First-principles data

With a dielectric-dependent hybrid + spin-orbit coupling, we obtain for the interface of β-(Al<sub>0.25</sub>Ga<sub>0.75</sub>)<sub>2</sub>O<sub>3</sub> with β-(Al<sub>0.375</sub>Ga<sub>0.625</sub>)<sub>2</sub>O<sub>3</sub>, coherently strained to (−201)-oriented β-Ga<sub>2</sub>O<sub>3</sub> a conduction band offset (second layer relative to the first layer) of 0.236 eV, a calculated E<sub>g</sub>(first layer) of 5.41 eV and a calculated E<sub>g</sub>(second layer) of 5.73 eV. With r2SCAN+rVV10, we obtain for triclinic C<sub>28</sub>H<sub>38</sub>Br<sub>2</sub>Cu<sub>2</sub>N<sub>2</sub>P<sub>2</sub>PtS<sub>2</sub> in P-1 a modulus of the copper nuclear quadrupole coupling e²Qq/h of 32.4 MHz, a highest Cu NQR frequency of 17.9 MHz, a principal component of the electric field gradient at the phosphorus site of -5.62 ×10²¹ V/m², an EFG asymmetry parameter η at the P site of 0.07, a principal component of the electric field gradient at the sulfur site of -22.9 ×10²¹ V/m² and an EFG asymmetry parameter η at the S site of 0.78. Calculations on the (001) surface of Hf3Zr3In2 in Pmmm (ending in ZrIn over 2 Hf) with r²SCAN yield a work function of 3.68 eV. Calculations on trigonal Co<sub>5</sub>Pd<sub>4</sub>Ni in P3m1 with HSE (remark: doubtful: the cell isn't fully relaxed) yield a density of states within about 0.4 eV of the Fermi energy of 0.445 states/eV per atom, a spin polarisation of the electronic states near the Fermi level of -43.78 % and a highest spin moment of any atom of 2.330 Bohr magnetons.